Simulation summary

r2SCAN gives YPaAs2 [P63/mmc] a mean atomic volume of 24 Å³ per atom.
rVV10 predicts that ZrNb₂WS₈ [P3m1] (remark: without LO-TO splitting) has a highest phonon wavenumber at q = 0 (without LO–TO splitting) of 392 cm^-1.
r2SCAN predicts that Mn4FeGe3 [P-31m] has a mean atomic volume of 14 Å³ per atom.
r2SCAN gives PtAl8 [I4/mmm] an ωp of 7.81 eV, an RMS Fermi velocity of 9.56 ×10⁵ m/s, a ρ0λ product of 8.19 ×10⁻¹⁶ Ω m², a minimum plasma frequency of 7.17 eV, a maximum Drude plasma frequency of 8.95 eV and a ρ0λ along the best axis of 6.32 ×10⁻¹⁶ Ω m².
r2SCAN+rVV10 gives R3m GeTe(11-20) on I4/mcm Ba3SiO5(112) an interfacial work of separation of 0.55 J/m^2, a shortest interatomic distance across the interface of 1.85 angstrom and an interfacial dipole shift of 2.30 eV.
r2SCAN predicts that CaAg3Ga2 [Cmmm] (+2% biaxial strain in the (001) plane, other dimensions held) has a frequency of the lowest Γ-point optical mode (negative values denote imaginary frequencies) of 52.95 cm^-1.
r2SCAN predicts that the 119Sn Mössbauer spectrum of La2FeSn2 [C2/m] has an average Mössbauer isomer shift (IS) referenced to CaSnO₃ or SnO₂ of 1.84 mm/s.
r2SCAN gives Mg₃ZnSn₃ [Cmmm] a nearest-neighbour Zn–Sn distance of 2.85 angstrom, a nearest-neighbour Mg–Zn distance of 2.93 angstrom and a shortest Sn–Sn bond length of 3.10 angstrom.
r2SCAN gives ScW₂Mn₉ [C2] a stiffness coefficient c11 of 199 GPa, a stiffness coefficient c12 of 55.7 GPa, a stiffness coefficient c13 of 32.8 GPa, a stiffness coefficient c22 of 185 GPa, a stiffness coefficient c23 of 34.5 GPa and a stiffness coefficient c33 of 187 GPa.
r2SCAN+rVV10 shifted to the HSE06 gap predicts that C₅H₃ClCuN₂O₂ [Pbcm] has an absorption threshold for vertical transitions at α = 1 μm⁻¹ of 3.07 eV, a computed excess of the optical onset over the energy gap of 0.13 eV, an absorption threshold for vertical transitions at α = 10 μm⁻¹ of 4.06 eV, a direct-transition absorption coefficient α(589 nm) of 0.00 per μm and an ideal PCE at 0.5 μm absorber thickness (direct transitions only) of 3.7 %.
r2SCAN gives Mo₂CuGa₅ [Cmmm] an imaginary part of the interband dielectric function at 3 eV of 23 and an imaginary part of the interband dielectric function at 5 eV of 18.
r2SCAN predicts that Mg2Ta7V2Be32C26 [P4/mmm] has a D_calc of 6.01 g/cm3, an E_hull (compound itself excluded from the hull) of 30 meV/atom, a cohesive energy Ec of 5.97 eV/atom and a DOS at the Fermi level of 0.10 per eV per atom.
r2SCAN predicts that Zr4GaGe [P4/mcc] has an imaginary part of the interband dielectric function at 0.5 eV of 53, an imaginary part of the interband dielectric function at 0.75 eV of 38, an imaginary part of the interband dielectric function at 1 eV of 32, an imaginary part of the interband dielectric function at 1.25 eV of 22, an imaginary part of the interband dielectric function at 1.5 eV of 18 and an imaginary part of the interband dielectric function at 2 eV of 17.
r2SCAN gives the (110) surface of BaPtGe [P2₁3] (terminated by Ba over BaPtGe) a surface relaxation Δz of the outer Ba atoms (relative to the slab center, outward positive) of -0.23 angstrom.
HSE06 gives the (010) surface of Mg2GaGe [P21/m] (4.0 Å film) (remark: doubtful: it includes the strain energy of another functional's geometry) a γ_surf of 0.7 J/m^2.
band alignment in G0W0 (on r2SCAN's bands) predicts that the (10-11) surface of Sr5Nb3O12F [P63/m] (remark: about 0.4 eV less on a face of like energy; a learned potential puts a cut that couldn't be used 0.09 J/m² lower) has a surface G₀W₀ ionization energy (IE) of the lowest-energy facet of 7.77 eV and a G0W0 electron affinity of the most stable surface of 1.03 eV.